PbC12N4H10Cl2 in P-1, No. 2, conduction electrons | r2SCAN + spin-orbit coupling | peak relaxation-time-normalized power factor at 300 K: 6.7 ×10¹⁰ W/(m K² s) | peak relaxation-time-normalized power factor at 600 K: 7.2 ×10¹⁰ W/(m K² s) | peak relaxation-time-normalized power factor at 900 K: 6.1 ×10¹⁰ W/(m K² s)
Sc4Ir3Ag in R-3m | r²SCAN | unscreened Drude plasma energy: 4.54 eV | lowest bulk plasmon energy: 12.76 eV | plasmonic quality factor −ε1/ε2 at 633 nm: 0.50 | absorptance averaged over the solar spectrum in the opaque limit: 40 % | luminous transmittance of a 10 nm thick film: 40 % | width of the hyperbolic frequency range: 0.00 eV